Calculated properties

CaY2Te3 (P-3m1, No. 164)
functional: r2SCAN+rVV10
shear modulus: 24.9 GPa
elastic modulus: 65.1 GPa
transverse contraction ratio: 0.31
mass density: 5.58 g/cm3
bulk modulus: 56.9 GPa
AU: 4.4

BaPtSb2 (P2/m, No. 10)
functional: r2SCAN+rVV10
shear modulus: 25.9 GPa
elastic modulus: 66.6 GPa
transverse contraction ratio: 0.29
mass density: 8.25 g/cm3
bulk modulus: 46.6 GPa
AU: 5.1

BaCa2P2 (P-3m1)
functional: DFT (r2SCAN)
shear modulus: 24 GPa
elastic modulus: 61 GPa

Mg2NiO3 (Immm, No. 71)
functional: r2SCAN+rVV10
shear modulus: 127 GPa
elastic modulus: 311 GPa

TiAuIn2 (P4/mmm, No. 123)
functional: DFT (r2SCAN)
shear modulus: 41.8 GPa
elastic modulus: 110 GPa
transverse contraction ratio: 0.31
mass density: 10.2 g/cm3
bulk modulus: 96.6 GPa
AU: 0.21

monoclinic YO(OH)
functional: DFT (r2SCAN)
shear modulus: 60.4 GPa
elastic modulus: 154 GPa
transverse contraction ratio: 0.28
mass density: 4.58 g/cm3
bulk modulus: 116 GPa
AU: 0.39

K2CdSiO4 (Pca2_1, No. 29)
functional: DFT (r2SCAN)
shear modulus: 21 GPa
elastic modulus: 56 GPa

Nb2CoIr9 (P4/mmm)
functional: DFT (r2SCAN)
shear modulus: 193 GPa
elastic modulus: 485 GPa
transverse contraction ratio: 0.25
mass density: 18.9 g/cm3
bulk modulus: 327 GPa
AU: 0.37

LiRhF6 (R-3)
functional: DFT (r2SCAN)
shear modulus: 18.5 GPa
elastic modulus: 43.3 GPa
transverse contraction ratio: 0.17
mass density: 3.87 g/cm3
bulk modulus: 20.5 GPa
AU: 0.87

Mg2GaSbO6 (R3, No. 146)
functional: DFT (r2SCAN)
shear modulus: 92 GPa
elastic modulus: 234 GPa

K2FeF5 (C2/m, No. 12)
functional: r2SCAN+U
shear modulus: 22.6 GPa
elastic modulus: 57.1 GPa
transverse contraction ratio: 0.26
mass density: 3.19 g/cm3
bulk modulus: 39.3 GPa
AU: 0.13
experiment: K2FeF5 (orthorhombic, Pn2_1a, Pna21): density 3.16 g/cm³ (measured density)

ZnInGaTe2Se2 (P1, No. 1)
functional: r2SCAN+rVV10
shear modulus: 20.5 GPa
elastic modulus: 51.8 GPa
transverse contraction ratio: 0.27
mass density: 5.48 g/cm3
bulk modulus: 36.4 GPa
AU: 1.1